crystal; space group; theory; result
trigonal H2Pa2SSe; P-3m1, trigonal; r²SCAN; "E_hull 0.0 meV atom⁻¹; E_coh per atom 5.05 eV atom⁻¹; Fermi-level density of states 0.63 per eV per atom; bare Sommerfeld coefficient 9.00 mJ/(mol K²); density 9.67 g/cm^3; formation energy per atom including spin-orbit coupling -1.229 eV atom⁻¹"
orthorhombic Ga2Sc6Sn; Immm, orthorhombic; r²SCAN; "E_hull 42 meV atom⁻¹; E_coh per atom 4.22 eV atom⁻¹; Fermi-level density of states 0.84 per eV per atom; bare Sommerfeld coefficient 17.82 mJ/(mol K²); density 4.40 g/cm^3; formation energy per atom including spin-orbit coupling -0.544 eV atom⁻¹"
tetragonal Ni7P2Sb; I4/mmm, tetragonal; r²SCAN; "E_hull 13 meV atom⁻¹; E_coh per atom 4.58 eV atom⁻¹; Fermi-level density of states 0.62 per eV per atom; bare Sommerfeld coefficient 14.6 mJ/(mol K²); density 8.21 g/cm^3; formation energy per atom including spin-orbit coupling -0.386 eV atom⁻¹"
rhombohedral InRh4Sc2Zn; R-3m, rhombohedral; r²SCAN; "E_hull 4 meV atom⁻¹; E_coh per atom 5.08 eV atom⁻¹; Fermi-level density of states 0.33 per eV per atom; bare Sommerfeld coefficient 6.24 mJ/(mol K²); density 9.08 g/cm^3"
Sr2MgAg4In3; P-4m2; r²SCAN; "E_hull 66 meV atom⁻¹; E_coh per atom 2.71 eV atom⁻¹; Fermi-level density of states 0.53 per eV per atom; bare Sommerfeld coefficient 12.5 mJ/(mol K²); density 6.39 g/cm^3"
La4PdAu; P4/mcc; r²SCAN; "E_hull 47 meV atom⁻¹; E_coh per atom 4.44 eV atom⁻¹; Fermi-level density of states 0.65 per eV per atom; bare Sommerfeld coefficient 9.24 mJ/(mol K²); density 7.85 g/cm^3; formation energy per atom including spin-orbit coupling -0.568 eV atom⁻¹"
trigonal P2SbY3; P-3m1, trigonal; r²SCAN; "E_hull 33 meV atom⁻¹; E_coh per atom 5.29 eV atom⁻¹; Fermi-level density of states 0.16 per eV per atom; bare Sommerfeld coefficient 2.28 mJ/(mol K²); density 4.98 g/cm^3; formation energy per atom including spin-orbit coupling -1.684 eV atom⁻¹"
hexagonal SnTaTe2; P-6m2, hexagonal; r2SCAN+rVV10; "E_hull 113 meV atom⁻¹; E_coh per atom 4.43 eV atom⁻¹; Fermi-level density of states 0.54 per eV per atom; bare Sommerfeld coefficient 5.12 mJ/(mol K²); density 8.21 g/cm^3; formation energy per atom including spin-orbit coupling -0.215 eV atom⁻¹"
tetragonal Au4Ca2SnZn3; P-4m2, tetragonal; r²SCAN; "E_hull 49 meV atom⁻¹; E_coh per atom 3.08 eV atom⁻¹; Fermi-level density of states 0.41 per eV per atom; bare Sommerfeld coefficient 9.8 mJ/(mol K²); density 9.39 g/cm^3; formation energy per atom including spin-orbit coupling -0.535 eV atom⁻¹"
orthorhombic Co2FO3; Cmcm, orthorhombic; r2SCAN+U; "E_hull 188 meV atom⁻¹; Fermi-level density of states 0.02 per eV per atom; bare Sommerfeld coefficient 0.30 mJ/(mol K²); density 5.60 g/cm^3"
MnCo4Al3; Pmmm; r²SCAN; "E_hull 20 meV atom⁻¹; E_coh per atom 4.54 eV atom⁻¹; Fermi-level density of states 0.33 per eV per atom; bare Sommerfeld coefficient 6.16 mJ/(mol K²); density 6.71 g/cm^3"
tetragonal CCuRuY2; P4/mmm, tetragonal; r²SCAN; "E_hull 17 meV atom⁻¹; E_coh per atom 5.56 eV atom⁻¹; Fermi-level density of states 0.44 per eV per atom; bare Sommerfeld coefficient 5.20 mJ/(mol K²); density 6.30 g/cm^3"